Simulation summary

Th6Sb3AsP2 in C2/m, No. 12 by r2SCAN+rVV10 -> average atomic basin volume of thorium from Bader analysis 24.3 Å^3, average atomic basin volume of antimony from Bader analysis 37.5 Å^3, average atomic basin volume of arsenic from Bader analysis 30.0 Å^3, average atomic basin volume of phosphorus from Bader analysis 28.1 Å^3
TmCl2F in Immm, No. 71 by r2SCAN+rVV10 -> B_0 30 GPa
Cu2MgSnS4 in I-42m, holes by r2SCAN + spin-orbit coupling (remark: The undoped crystal's own electrons and holes change the coefficient by 10 μV/K or more up to 10¹⁸ per cm³ at 600 K and up to 10¹⁹ at 900 K, and the second set's often at heavier doping and lower temperature too. Those values, of which some even have their sign reversed, hang on the gap, and on giving electrons and holes the same relaxation time. r2SCAN usually makes a gap too narrow. HSE06 gives these bands a gap of 1.47 eV) -> absolute Seebeck coefficient S(T = 900 K) at doping level N = 1e+18 cm⁻³ -125 μV K⁻¹, absolute Seebeck coefficient S(T = 900 K) at doping level N = 1e+19 cm⁻³ 437 μV K⁻¹, absolute Seebeck coefficient S(T = 900 K) at doping level N = 1e+20 cm⁻³ 380 μV K⁻¹, absolute Seebeck coefficient S(T = 900 K) at doping level N = 1e+21 cm⁻³ 198 μV K⁻¹
SrIr6SiAs3 in P-6m2, No. 187 by DFT-r2SCAN -> electric field gradient (EFG) V_zz at arsenic nuclei -3.45 ×10²¹ V/m², magnitude of the As quadrupole coupling constant 26.0 MHz, frequency of the uppermost As NQR line 13.2 MHz
Sc5In2Sb in I4/mcm, No. 140 by DFT-r2SCAN -> Sc-3d N(E_F) per eV per Sc atom 0.99, In-5s N(E_F) per eV per In atom 0.011, In-5p N(E_F) per eV per In atom 0.18, Sb-5s N(E_F) per eV per Sb atom 0.004, Sb-5p N(E_F) per eV per Sb atom 0.054
Cs2TlP in Imm2, No. 44 by r2SCAN+rVV10 -> mean net atomic charge of Cs from Bader analysis 0.69 e, mean net atomic charge of Tl from Bader analysis -0.12 e, mean net atomic charge of P from Bader analysis -1.26 e
PtAu2Ga6 in Immm by DFT-r2SCAN -> elastic shear modulus 19.3 GPa, tensile modulus 54.1 GPa, lateral contraction ratio ν 0.40, calculated density 10.1 g/cm³, bulk modulus 90.3 GPa, A_U 0.76
TlBiSeS in R3m, No. 160 by r2SCAN+rVV10 -> electric field gradient (EFG) V_zz at selenium nuclei 1.08 ×10²¹ V/m², selenium electric field gradient (EFG) asymmetry parameter 0.00, electric field gradient (EFG) V_zz at sulfur nuclei -1.10 ×10²¹ V/m², sulfur electric field gradient (EFG) asymmetry parameter 0.00, magnitude of the S quadrupole coupling constant 1.84 MHz, frequency of the uppermost S NQR line 0.921 MHz
Ta5W11 in Pm, No. 6 by DFT-r2SCAN -> λ_ep⟨(ħω)²⟩ 71.5 meV², α²F-weighted log-average phonon energy from r2SCAN 18.1 meV
film of Nb2AlC (0001) on TaON (100) by r2SCAN+rVV10 (remark: this method failed a lab check: work of separation) -> work of separation (WoS) 3.17 J m-2
Ca3Ag4Ge4 in Immm by DFT-r2SCAN -> shortest Ge–Ge bond length 2.52 Å, Ag–Ge nearest-neighbor distance 2.64 Å, Ca–Ge nearest-neighbor distance 3.12 Å
CaRhSn in P-62m, No. 189 by DFT-r2SCAN -> DOS(E_F) (with SOC) 0.47 per eV per atom
W4SeTe7 in Cm, No. 8, +1.6% uniaxial strain along [001], other dimensions held by optB88-vdW -> calculated minimum vertical band gap 0.822 eV
AlP (110) on ZnSnP2 (110), coincidence cell 4 by r2SCAN+rVV10 with HSE06 band edges (remark: this method missed its lab check) -> barrier height for holes going from AlP to ZnSnP2 -0.87 eV, barrier height for electrons going from ZnSnP2 to AlP -0.32 eV
BaZrAs2O8 in P-3m1, No. 164 by mBJ -> directionally averaged hole effective mass (harmonic mean) 2.551 m_e
CaCu2O3 in Cmmm, No. 65 by DFT-r2SCAN -> relative change in cell parameter a (%) for a relative volume change of 1% 0.18, per cent change in b-axis length for a unit-cell volume change of 1 per cent 0.13, percent c-axis strain at 1% volumetric strain 0.69